crystal; symmetry; system; theory; remark; result
Sr2RuTaO6; P2_1/c, no. 14; -; DFT (r2SCAN); -; "shear modulus of elasticity 75 GPa; Young's modulus (Y) 199 GPa"
Ag8InGa2; C2/m, no. 12; -; DFT (r2SCAN); -; "plasma frequency 6.88 eV; √⟨v_F²⟩ 10.6 ×10⁵ m/s; bulk resistivity × electron mean free path 11.6 ×10⁻¹⁶ Ω m²; min. plasma freq. 6.60 eV; maximum plasma frequency 7.17 eV; best-axis ρλ 11.2 ×10⁻¹⁶ Ω m²"
CuSnF6; P-1, no. 2; -; r2SCAN and HSE06; -; "electronic contribution to the dielectric constant 2.24; phonon contribution to the static permittivity 3.11; n 1.50; birefringence 0.032; electronic zero-frequency reflectivity R(0) 0.039; α_e 7.32 Å³ per formula unit"
Pr4Ni4CuAs8; Amm2, no. 38; -; DFT (PBE); -; "a-axis length 5.842 Å; lattice parameter b 5.842 Å; c 19.33 Å"
neodymium magnesium titanate (Nd2MgTiO6); P2_1/c, no. 14; T = 300 K; DFT (r2SCAN); -; "lattice thermal conductivity 5.6 W m-1 K-1; lattice thermal conductivity κ_pure of isotopically pure material 5.7 W m-1 K-1; κ_L at 100 nm grain size 3.3 W m-1 K-1; lattice thermal diffusivity (D_lat) 2.1 mm²/s; C_V 2.71 MJ/(m³ K); C_v-weighted anharmonic phonon linewidth as % of frequency 2.6"
MnGe(BO3)2; R-3, no. 148; T = 600 K; r2SCAN+U; -; "lattice thermal conductivity 6.2 W m-1 K-1; lattice thermal conductivity κ_pure of isotopically pure material 6.3 W m-1 K-1; κ_L at 100 nm grain size 4.9 W m-1 K-1; lattice thermal diffusivity (D_lat) 1.6 mm²/s; C_V 3.78 MJ/(m³ K); C_v-weighted anharmonic phonon linewidth as % of frequency 2.2"
Cs5BiMo4O16; C2/c, no. 15; point defect Nb_Mo, on the 8f position with (x, y, z) = (0.21, 0.31, 0.64); r2SCAN with HSE06 band edges; further charges may be stable; "zero-phonon energy for electron capture at a centre of charge 0 3.37 eV; reorganization energy for electron capture by the q = 0 defect 0.99 eV; mean phonon energy ħω for electron capture at q = 0 62 meV; classical barrier for nonradiative electron capture in the 0 charge state 1.42 eV; E_em (radiative e⁻ capture, initial charge 0) 2.38 eV; PL FWHM (300 K, electron capture, initial charge 0) 0.64 eV"
Sc3Pt2AuIn3; P-62m, no. 189; -; DFT (r2SCAN); -; "scandium 3d density of states at the Fermi energy per eV per scandium atom 0.60; platinum 5d density of states at the Fermi energy per eV per platinum atom 0.13; gold 5d density of states at the Fermi energy per eV per gold atom 0.037; indium 5s density of states at the Fermi energy per eV per indium atom 0.012; indium 5p density of states at the Fermi energy per eV per indium atom 0.28"
Co2NiGa; F-43m, no. 216; -; RPA@PBEsol; doubtful: it includes the strain energy of another functional's geometry; E_f -0.16 eV/atom
Sc2Rh2O7; Fd-3m, no. 227; -; hybrid DFT (HSE06); -; maximum magnitude of the atomic-sphere moment μ(Rh) 0.61 μ_B
BiSb3S3Te3; Pm; sheet, 2 layers; rVV10; -; energy of cleavage 0.39 J m-2
CrZrO4; P1, no. 1; -; hybrid DFT (HSE06); -; maximum magnitude of the atomic-sphere moment μ(Cr) 1.65 μ_B
LaHf5; P-62m, no. 189; -; DFT (r2SCAN); -; "ħω_p (intraband, unscreened) 2.72 eV; lowest bare plasma energy over all polarisations 2.48 eV; lowest plasmon energy ħω_pl 14.86 eV; plasmonic FOM (−Re ε/Im ε) at 633 nm 0.04; solar energy absorption of an opaque layer 38 %; visible light transmittance of a 10 nm film 18 %"
Rh (111)/MnP-type NiGe (011) stack; -; -; r2SCAN+rVV10; this method failed its lab check; "work of interfacial separation per unit area 3.31 J m-2; work of adhesion (capped at twice the metal surface energy) 3.31 J m-2; θ_c 76 deg"
AgAlO2; Pna21; N on O's site, site 4a at 0.12 0.17 0.44; r2SCAN with HSE06 band edges; -; "transition level ε(1+/0) measured from the VBM 0.80 eV; transition level ε(1+/0) measured down from the CBM 1.59 eV; transition level ε(0/1−) measured from the VBM 2.01 eV; transition level ε(0/1−) measured down from the CBM 0.38 eV"
CoRuP; Pnma, no. 62; -; DFT (r2SCAN); -; "Co–P nearest-neighbor distance 2.19 Å; Ru–P nearest-neighbor distance 2.31 Å"